DFT results

Mg2Ge3O8 (P4332) was studied in DFT (r2SCAN), where its unit cell volume equals 561.6 Å³ and its number of atoms in the cell equals 52.
TiPt7 (P-6m2) was studied in EAM (force field), where its unit cell volume equals 123.3 Å³ and its number of atoms in the cell equals 8.
TiV5 (Cmmm) was studied in hybrid DFT (HSE06), where its unit cell volume (12 atoms) equals 164.8 Å³ and its volume per atom equals 13.73 Å³.
Within DFT-PBEsol, LaSnO2Br (I4mm) is found to have a unit cell volume of 197.6 Å³, a number of atoms in the cell of 10 and a volume per atom of 19.76 Å³.
InB2AlP4 (Pm) was studied in PET-OMat-S (machine-learned potential), where its unit cell volume equals 137.4 Å³ and its number of atoms in the cell equals 8.
Y3CoO6 (Cmc21) was studied in DFT (r2SCAN), where its unit cell volume (40 atoms) equals 529.6 Å³.
Within SevenNet-0 (machine-learned potential), Ge2HfZrO6 (P4/mmm) is found to have a unit cell volume (10 atoms) of 139.2 Å³.
Within DFT (LDA), Tl2CsScF6 (I4/m) is found to have a unit cell volume (20 atoms) of 374.8 Å³.
Zr4SiGe3 (Pmm2) was studied in DFT-PBE, where its unit cell volume equals 171.3 Å³ and its number of formula units Z equals 1.
Within DFT (LDA), Ag2CuSn (Pmm2) is found to have a unit cell volume of 131.8 Å³ and a number of atoms in the cell of 8.
Within DFT-PBEsol, CdMnTe2 (P4/mmm) (remark: not the ground state) is found to have a unit cell volume (Z = 1) of 101.1 Å³ and a volume per atom of 25.27 Å³.
Within DFT (r2SCAN), cubic SrSnO3 (Pm-3m) is found to have a unit cell volume (Z = 1) of 67.00 Å³.
Within DFT-PBE, YSc3GaN5 (Cm) is found to have a unit cell volume (Z = 2) of 239.8 Å³ and a volume per atom of 11.99 Å³.
Within DFT-PBEsol, Ag2GeS3 (P1) is found to have a unit cell volume (12 atoms) of 263.5 Å³.
Within rSCAN, Be3LaYAs4 (P-6m2) is found to have a unit cell volume of 207.8 Å³, a number of atoms in the cell of 9 and a volume per atom of 23.08 Å³.
Within DFT-PBEsol, Al2PAs (R3m) is found to have a unit cell volume (hexagonal axes) of 259.4 Å³ and a number of atoms in the cell of 12.
Within DFT-PBE, MgZnTe2 (P-4m2) is found to have a unit cell volume of 127.9 Å³ and a number of formula units Z of 1.
Within SevenNet-0 (machine-learned potential), Ni3AuIn2 (I4mm) is found to have a unit cell volume of 196.1 Å³, a number of atoms in the cell of 12 and a volume per atom of 16.35 Å³.
Within DFT (r2SCAN), Cd2Zn2S3Te (P3m1) is found to have a unit cell volume of 196.3 Å³, a number of atoms in the cell of 8 and a volume per atom of 24.54 Å³.
Within DFT-PBEsol, Ga3AlP4 (Amm2) is found to have a unit cell volume (16 atoms) of 322.9 Å³.
Zn2PBr (R-3m) was studied in MACE-MPA-0 (machine-learned potential), where its unit cell volume (hexagonal axes, 12 atoms) equals 237.5 Å³ and its volume per atom equals 19.79 Å³.
Within rVV10, CH7P7O4 (Pc) is found to have a unit cell volume of 558.0 Å³ and a number of formula units Z of 2.
SrHg2Al2 (I4/mmm) was studied in DFT-PBEsol, where its unit cell volume equals 229.0 Å³, its number of atoms in the cell equals 10 and its volume per atom equals 22.90 Å³.
Within r2SCAN+D3(BJ), Zn5Cu4 (I4/mmm) is found to have a unit cell volume (Z = 2) of 221.8 Å³ and a volume per atom of 12.32 Å³.
RaZn2O3 (I4/mmm) was studied in DFT (r2SCAN), where its unit cell volume equals 166.2 Å³ and its number of atoms in the cell equals 12.
Within PET-OMat-S (machine-learned potential), AgCu2GaTe4 (Pmm2) is found to have a unit cell volume (8 atoms) of 225.6 Å³ and a volume per atom of 28.20 Å³.
Within DFT-PBE, spinel Sn3N4 (Fd-3m) is found to have a unit cell volume of 764.0 Å³ and a number of atoms in the cell of 56.
SbHCl6 (P-1) was studied in r2SCAN+rVV10, where its unit cell volume equals 194.6 Å³ and its number of atoms in the cell equals 8.
Ir2GeB2 (I4/mmm) was studied in DFT (LDA), where its unit cell volume (Z = 2) equals 114.6 Å³.
Within DFT (r2SCAN), Ti3ZnC2 (P63/mmc) is found to have a unit cell volume of 150.7 Å³ and a number of atoms in the cell of 12.
Within DFT (r2SCAN), ThPt3 (I4/mmm) is found to have a unit cell volume (Z = 2) of 151.7 Å³.
Within DFT-PBE, InBi (Fm-3m) is found to have a unit cell volume of 253.5 Å³ and a number of formula units Z of 4.